Calculated properties

BaYCo2O5 [#123] by r²SCAN+U => ρ 6.21 g/cm^3, density of states at the Fermi level 0.10 per eV per atom
Hf2(CN2)N2 [#164] by r2SCAN => ρ 8.21 g/cm^3, E_hull (compound itself excluded from the hull) -41 meV/atom, cohesive energy 6.93 eV per atom
Sr2NiIrO6 [#87] by r²SCAN+U => ρ 7.12 g/cm^3
Cs2AgLaCl6 [#225] by r²SCAN+rVV10 => ρ 3.74 g/cm^3, E_hull (compound itself excluded from the hull) 28 meV/atom, cohesive energy 3.91 eV per atom
Ac2NiMnO6 [#225] by r²SCAN+U => ρ 9.10 g/cm^3, E_hull (compound itself excluded from the hull) -47 meV/atom
LiZn2AlS4 [#121] by r2SCAN => ρ 3.11 g/cm^3, E_hull (compound itself excluded from the hull) 6 meV/atom, cohesive energy 3.71 eV per atom
Cs2AgF5 [#123] by r2SCAN => ρ 4.31 g/cm^3, E_hull (compound itself excluded from the hull) 176 meV/atom, cohesive energy 3.09 eV per atom, density of states at the Fermi level 0.69 per eV per atom
lithium vanadium oxyphosphate [#1] by r²SCAN+U+rVV10 => ρ 3.36 g/cm^3, E_hull (compound itself excluded from the hull) -27 meV/atom
Ba3AsI3 [#11] by r²SCAN+rVV10 => ρ 4.49 g/cm^3, E_hull (compound itself excluded from the hull) 32 meV/atom, cohesive energy 3.88 eV per atom
YNiSi [#129] by r2SCAN => ρ 5.50 g/cm^3, E_hull (compound itself excluded from the hull) 33 meV/atom, cohesive energy 5.29 eV per atom, density of states at the Fermi level 0.90 per eV per atom
ordered Cd0.5Zn0.5Te [#115] by PBEsol => ρ 5.803 g/cm^3, nearest-neighbor distance averaged over all atoms 2.685 Å, a-axis length 4.426 Å, c lattice constant 6.324 Å, mean distance d_avg of the 4 nearest atoms from the Te site 2.722 Å
Na2TmHg2Tl3 [#63] by r2SCAN => ρ 10.00 g/cm^3, density of states at the Fermi level 0.419 per eV per atom
NiPt3Be2 [#63] by r2SCAN => ρ 15.26 g/cm^3, cohesive energy 5.38 eV per atom, density of states at the Fermi level 0.52 per eV per atom
ScGa2Al3 [#123] by r2SCAN => ρ 4.35 g/cm^3, cohesive energy 3.67 eV per atom, density of states at the Fermi level 0.431 per eV per atom
TaNi4Ir4Si [P-4m2] by r2SCAN => ρ 15.95 g/cm^3, E_hull (compound itself excluded from the hull) 75 meV/atom, cohesive energy 6.38 eV per atom, density of states at the Fermi level 0.73 per eV per atom
potassium methanoate [#63] by r2SCAN => ρ 2.04 g/cm^3, E_hull (compound itself excluded from the hull) 96 meV/atom, cohesive energy 4.67 eV per atom
BaSrCo2O6 [#187] by r²SCAN+U => ρ 5.77 g/cm^3, E_hull (compound itself excluded from the hull) 20 meV/atom
Nb2BiH2Te [R3m] by PBE => ρ 7.64 g/cm^3, E_hull (compound itself excluded from the hull) 84 meV/atom, cohesive energy 4.09 eV per atom, density of states at the Fermi level 0.43 per eV per atom
alpha-tin(II) selenide by r²SCAN+rVV10 => ρ 6.04 g/cm^3, E_hull (compound itself excluded from the hull) -92 meV/atom, cohesive energy 3.56 eV per atom [measured: density 6.13 g/cm³, cohesive energy 619 kJ/mol (heats of formation)]
ThCr2Si2-type TlCo2S2 by r2SCAN => ρ 6.81 g/cm^3, cohesive energy 3.87 eV per atom, density of states at the Fermi level 0.389 per eV per atom
Mn2NiAl [#51] by r²SCAN+rVV10 => ρ 6.28 g/cm^3, E_hull (compound itself excluded from the hull) 45 meV/atom, cohesive energy 4.19 eV per atom, density of states at the Fermi level 0.55 per eV per atom
Zr5OsSn2 [I4/mcm] by r²SCAN+rVV10 => ρ 8.41 g/cm^3, cohesive energy 6.24 eV per atom, density of states at the Fermi level 0.908 per eV per atom
PbAu2SeS [#76] by r²SCAN+rVV10 => ρ 9.53 g/cm^3, cohesive energy 3.56 eV per atom
TiGeTe [#129] by r²SCAN+rVV10 => ρ 6.55 g/cm^3, E_hull (compound itself excluded from the hull) 0 meV/atom, cohesive energy 4.46 eV per atom, density of states at the Fermi level 0.28 per eV per atom